Task: estimate the r2SCAN+D4 result for rhombohedral S(41-50) in No. 148.
Answer: surface formation energy 0.12 J/m²

Task: estimate the DFT-r2SCAN result for tetragonal ordered Cs0.5Rb0.5HCl2(100) in No. 97 (10.7 Å film).
Answer: surface formation energy 0.12 J/m²

Q: What does DFT-PBEsol give for monoclinic ZrMnSrN3(010) in No. 11 (9.9 Å film) (remark: doubtful)?
A: The surface formation energy is 1.51 J/m².

Task: estimate the r2SCAN+U result for monoclinic MnNi3Mg3O8(001) in No. 12.
Answer: surface formation energy 1.18 J/m²

Q: What does DFT-r2SCAN give for orthorhombic Eu2GeB2O8(001) in No. 60 (terminated by B over half a layer of Ge, 2 O and O)?
A: The surface formation energy is 1.52 J/m².

Q: What does optPBE-vdW give for the (110) surface of K3NbSe2Te2 in Fmm2 (8.1 Å film) (remark: doubtful: it includes the strain energy of another functional's geometry)?
A: The surface formation energy is 0.28 J/m².

Task: estimate the DFT-r2SCAN result for hexagonal Ir2Os3V9B22(10-10) in No. 187.
Answer: surface formation energy 3.47 J/m²

Task: estimate the r2SCAN+rVV10 result for the (0001) surface of Li4HgSn3F18 in R-3.
Answer: surface formation energy 0.64 J/m²